perchlorate of potash (space group F-43m) | DFT (PBE) | unit cell volume (Z = 4): 450.5 Å³
Au3Ca2 (space group Immm) | r2SCAN meta-GGA | unit cell volume (Z = 2): 231.0 Å³
Sr2RuGaN (space group P4/mmm) | DFT-LDA | unit cell volume: 103.6 Å³ | number of formula units Z: 1 | volume per atom: 20.72 Å³
ScAlO3 (space group P4/mbm) | DFT (PBEsol) | unit cell volume: 93.99 Å³ | number of formula units Z: 2
ZrTe3 (space group P21/m) | r2SCAN+D3(BJ) | unit cell volume (8 atoms): 234.5 Å³
rock salt barium monosulfide (space group Fm-3m) | r2SCAN meta-GGA | unit cell volume (Z = 4): 265.3 Å³ | volume per atom: 33.16 Å³
Ga2SnTi5O2 (space group Amm2) | r2SCAN meta-GGA | unit cell volume (Z = 2): 297.1 Å³ | volume per atom: 14.85 Å³
Tl4WO5 (space group Aea2) | r2SCAN meta-GGA | unit cell volume (40 atoms): 975.2 Å³
DyKTe2 (space group R-3m) | SevenNet-l3i5 (machine-learned potential) | unit cell volume (hexagonal axes, Z = 3): 434.6 Å³
2H-AgNiO2 (space group P63/mmc) | DFT (PBE) | unit cell volume: 93.51 Å³ | number of formula units Z: 2
silicon(IV) sulfide (space group C222_1) | r2SCAN+D4 | unit cell volume: 563.6 Å³ | number of atoms in the cell: 24
Ra2CuO6H6 (space group P2_1/c) | r2SCAN+U | unit cell volume: 347.4 Å³ | number of formula units Z: 2 | volume per atom: 11.58 Å³